Calculations on Mo_{Hf} in amorphous HfSiNO (atomic ratio Hf:Si:N:O = 18.2:18.2:18.2:45.5) with HSE06 (remark: this method failed its lab check in oxides; a learned potential made the glass) yield a σ of ε(+2/+1) − E_VBM over sites of 0.32 eV, a σ of ε(+1/0) − E_VBM over sites of 0.41 eV and a σ of ε(0/-1) − E_VBM over sites of 0.43 eV.
With HSE06, we obtain for Re_{Ti} in amorphous TiO (atomic ratio Ti:O = 33.3:66.7) (remark: this method failed its lab check; a learned potential made the glass) a σ of ε(+3/+2) − E_VBM over sites of 0.18 eV, a σ of ε(+2/+1) − E_VBM over sites of 0.22 eV and a σ of ε(+1/0) − E_VBM over sites of 0.18 eV.
With HSE06, we obtain for Zr_{W} in amorphous WO (atomic ratio W:O = 25:75) (remark: this method failed its lab check; a learned potential made the glass; the carrier often lies away from the defect) a σ of ε(-2/-3) − E_VBM over sites of 0.12 eV.
Calculations on Y_{La} in amorphous LaAlO (atomic ratio La:Al:O = 20:20:60) with HSE06 (remark: this method failed its lab check; a learned potential made the glass; the carrier often lies away from the defect) yield a σ of ε(+1/0) − E_VBM over sites of 0.34 eV and a σ of ε(0/-1) − E_VBM over sites of 0.11 eV.
Calculations on Zr_{Hf} in amorphous AlHfO (atomic ratio Al:Hf:O = 25:12.5:62.5) with HSE06 (remark: this method failed its lab check; a learned potential made the glass) yield a σ of ε(0/-1) − E_VBM over sites of 0.25 eV.
With HSE06, we obtain for v_{N} in amorphous AlN (atomic ratio Al:N = 50:50) (remark: this method failed its lab check in oxides; a learned potential made the glass; the carrier often lies away from the defect) a σ of ε(+1/-1) − E_VBM over sites of 0.19 eV.
Calculations on Cd on Ge's site in amorphous GeO2 with HSE06 (remark: this method failed its lab check; a learned potential made the glass) yield a σ of ε(0/-1) − E_VBM over sites of 0.49 eV, a σ of ε(-1/-2) − E_VBM over sites of 0.43 eV and a σ of ε(0/-2) − E_VBM over sites of 0.35 eV.
With HSE06, we obtain for Ga on La's site in amorphous La2O3 (remark: this method failed its lab check; a learned potential made the glass; the carrier often lies away from the defect) a σ of ε(+1/0) − E_VBM over sites of 0.30 eV.